Simulation summary

| compound | symmetry | functional | result |
|---|---|---|---|
| orthorhombic Cr3Co | Pmmm | DFT-PBEsol | unit cell volume 43.86 Å³; number of atoms in the cell 4 |
| cubic LiAg2Ga | Fm-3m | DFT-PBEsol | unit cell volume (16 atoms) 244.3 Å³ |
| tetragonal Ru3PtNiAl5 | P4mm | r2SCAN+rVV10 | unit cell volume (Z = 1) 130.8 Å³ |
| rhombohedral PrPt6B2 | R-3m | DFT (r2SCAN) | cell volume V (hexagonal axes) 422.3 Å³; number of atoms in the cell 27; volume per atom 15.64 Å³ |
| Ti6BSi2 | P-62m | DFT-PBE | volume of the unit cell (9 atoms) 132.4 Å³ |
| orthorhombic In2S3 | Imm2 | DFT (LDA) | cell volume V (Z = 2) 244.2 Å³; volume per atom 24.42 Å³ |
| cubic WZn7 | Fm-3m | DFT (r2SCAN) | conventional cell volume 457.0 Å³; number of atoms in the cell 32 |
| HfTi2S2Se4 | P3m1 | r2SCAN+rVV10 | unit-cell volume (Z = 1) 200.0 Å³ |
| Nb2Mo2Ge3Si5 | Amm2 | DFT-PBEsol | cell volume V 346.6 Å³; number of formula units Z 2 |
| tetragonal AgNbO3 | P4/mbm | DFT-PBEsol | unit-cell volume 119.2 Å³; number of formula units Z 2 |
| orthorhombic Gd3TaO7 | C2221 | PBE+U | unit-cell volume (44 atoms) 623.9 Å³ |
| cubic perovskite BaRuO3 | - | DFT (r2SCAN) | unit cell volume (5 atoms) 64.95 Å³ |